According to GAM, Ba2Ag4Sn3Bi (space group P-4m2) has a cell volume of 305.0 Å³, a number of formula units Z of 1 and a volume per atom of 30.50 Å³.
According to GGA-PBEsol, Ga$_{3}$As$_{2}$Sb (space group #10) has a cell volume of 242.3 Å³, a number of atoms in the cell of 12 and a volume per atom of 20.19 Å³.
At the PET-OMat-S+D3(BJ) (machine-learned potential) level, GaAl$_{5}$Sb$_{6}$ (space group #156) shows a cell volume (Z = 1) of 349.0 Å³.
According to PBE0, copper aluminum ditelluride (CuAlTe$_{2}$) (space group #122) has a cell volume of 441.9 Å³ and a number of atoms in the cell of 16.
According to r²SCAN, NbCuGe2 (space group P4/nmm) has a cell volume of 121.2 Å³ and a number of formula units Z of 2.
According to r²SCAN, Nb$_{6}$PtGe (space group #200) has a cell volume of 137.5 Å³, a number of formula units Z of 1 and a volume per atom of 17.19 Å³.
At the r²SCAN level, Ca$_{2}$Pd$_{3}$RhGe$_{2}$P$_{2}$ (space group #5) shows a cell volume of 348.9 Å³, a number of formula units Z of 2 and a volume per atom of 17.45 Å³.
According to rVV10, Hf$_{3}$TiS$_{8}$ (space group #166) has a cell volume (hexagonal axes) of 810.6 Å³ and a number of formula units Z of 3.
According to r²SCAN, Rh$_{2}$PtIn (space group #139) has a cell volume (8 atoms) of 123.8 Å³.
At the r²SCAN level, Sr$_{4}$Nb$_{2}$O$_{9}$ (space group #176) shows a cell volume of 470.4 Å³, a number of atoms in the cell of 30 and a volume per atom of 15.68 Å³.
According to r²SCAN, AuSbI$_{3}$Br (space group #4) has a cell volume of 490.2 Å³, a number of formula units Z of 2 and a volume per atom of 40.85 Å³.
According to r²SCAN+U+rVV10, Cs$_{3}$MoCl$_{6}$ (space group #163) has a cell volume (20 atoms) of 790.2 Å³ and a volume per atom of 39.51 Å³.
At the HSE12s level, 3C-SiC (space group F-43m) shows a cell volume of 81.63 Å³ and a number of formula units Z of 4.
At the MACE-MPA-0 (machine-learned potential) level, Sr$_{2}$NbSnO$_{6}$ (space group #123) shows a cell volume (10 atoms) of 138.5 Å³.
At the r²SCAN level, Ag$_{2}$SnS$_{2}$Te (space group #36) shows a cell volume (Z = 4) of 654.7 Å³.
According to r²SCAN, ordered Mg$_{0.5}$Cd$_{0.5}$S (space group #59) has a cell volume of 152.2 Å³ and a number of atoms in the cell of 8.
At the r²SCAN level, CuCrO(AsO4) (space group C2/c) shows a cell volume (32 atoms) of 371.5 Å³.
At the r²SCAN level, MgRhIn4 (space group I4/mcm) shows a cell volume (Z = 4) of 519.4 Å³.
According to r²SCAN, Ti$_{2}$PdAl$_{8}$ (space group #123) has a cell volume (11 atoms) of 175.7 Å³.
At the GGA-PBEsol level, Ru$_{2}$Al$_{3}$ (space group #139) shows a cell volume (Z = 2) of 134.5 Å³.
According to r²SCAN, Ta$_{2}$MoOs (space group #225) has a cell volume of 259.4 Å³ and a number of formula units Z of 4.
According to r²SCAN+D3(BJ)-ATM, RbLiZnO$_{2}$ (space group #119) has a cell volume (10 atoms) of 137.8 Å³.
At the PET-MAD-S 1.6 (machine-learned potential) level, Ti2SnN (space group R-3m) shows a cell volume (hexagonal axes) of 174.7 Å³ and a number of formula units Z of 3.
At the PET-OMAD-S (machine-learned potential) level, CaRuIrAs$_{2}$ (space group #119) shows a cell volume of 179.5 Å³, a number of formula units Z of 2 and a volume per atom of 17.95 Å³.
At the r²SCAN+U+rVV10 level, Ag$_{2}$MnAuCl$_{6}$ (space group #1) shows a cell volume (10 atoms) of 234.0 Å³.
At the r²SCAN level, ThCu3 (space group P63/mmc) shows a cell volume (Z = 2) of 142.8 Å³.
At the r²SCAN+rVV10 level, BaLaBi (space group #139) shows a cell volume (12 atoms) of 473.0 Å³.
At the GGA-PBEsol level, CuAu-type NiPt shows a cell volume of 25.69 Å³ and a number of atoms in the cell of 2.
At the r²SCAN level, Y4Rh3Pt9 (space group Pm-3m) shows a cell volume (Z = 2) of 542.7 Å³.
At the SevenNet-0 (machine-learned potential) level, Zr$_{2}$PdSi$_{2}$ (space group #71) shows a cell volume (10 atoms) of 171.7 Å³.
According to r²SCAN, In5N2PAs2 (space group R3m) has a cell volume (hexagonal axes, Z = 3) of 670.3 Å³.
At the HSE level, ZnSiAsP (space group #24) shows a cell volume of 324.2 Å³ and a number of atoms in the cell of 16.